Computed values

orthorhombic OsCs$_2$P$_2$ in Ibam, No. 72
functional: r2SCAN+rVV10
optical absorption per unit volume of a small spherical particle in water between 400 and 700 nm: 7.1 μm²/μm³
optical absorption per unit volume of a small spherical particle in water between 700 and 1350 nm: 7.6 μm²/μm³

hexagonal Pt$_2$EuNaP$_2$ in P6$_3$/mmc, No. 194
functional: r2SCAN meta-GGA
optical absorption per unit volume of a small spherical particle in water between 400 and 700 nm: 28 μm²/μm³
optical absorption per unit volume of a small spherical particle in water between 700 and 1350 nm: 8.3 μm²/μm³

orthorhombic Ag$_2$Ca in Imma, No. 74
functional: r2SCAN meta-GGA
optical absorption per unit volume of a small spherical particle in water between 400 and 700 nm: 32 μm²/μm³
optical absorption per unit volume of a small spherical particle in water between 700 and 1350 nm: 5.8 μm²/μm³

orthorhombic Bi$_2$Sr$_3$O in Cmcm, No. 63
functional: r2SCAN+rVV10
optical absorption per unit volume of a small spherical particle in water between 400 and 700 nm: 22 μm²/μm³
optical absorption per unit volume of a small spherical particle in water between 700 and 1350 nm: 12 μm²/μm³